Computed values

A dilute Te solute in hexagonal Laves phase TaFe2 was studied in r2SCAN (remark: it replaces Fe; with a chemical potential of -0.05 eV for the replaced atom), where its dissolution energy from the elemental solute equals 0.78 eV.

Within r2SCAN, a dilute Al solute in kotulskite (PdTe) (space group P63/mmc) (remark: it replaces Te; with a chemical potential of -0.25 eV for the replaced atom) is found to have a dissolution energy from the elemental solute of -0.79 eV.

Within r2SCAN, a dilute Se solute in cubic dititanium carbide (remark: it replaces C; with a chemical potential of -2.26 eV for the replaced atom) is found to have a dissolution energy from the elemental solute of -0.41 eV.

Within r2SCAN, a dilute Co solute in TiRu3O8 (space group #71) (remark: it replaces Ti; with a chemical potential of -7.78 eV for the replaced atom) is found to have a dissolution energy from the elemental solute of -1.49 eV.

A dilute niobium substitutional on tin in α-tin monoxide (space group #129) was studied in r2SCAN+rVV10 (remark: with a chemical potential of 0.0 eV for the replaced atom), where its dissolution energy from the elemental solute equals 0.42 eV.

Within r2SCAN, a dilute S solute in β-Sn (space group I41/amd) (remark: it replaces Sn) is found to have a dissolution energy from the elemental solute of 0.04 eV, a volume change ΔV of -6.6 Å³ per solute atom and a strongest solute–vacancy binding energy among neighboring sites of 0.33 eV.

A dilute Bi solute in Li15Pd4 (space group #220) was studied in r2SCAN (remark: it replaces Pd; with a chemical potential of -1.1 eV for the replaced atom), where its dissolution energy from the elemental solute equals -2.02 eV.

Within r2SCAN, a dilute Ca solute in BaIr2Si2 (space group #14) (remark: it replaces Ba; with a chemical potential of -1.87 eV for the replaced atom) is found to have a dissolution energy from the elemental solute of -1.57 eV.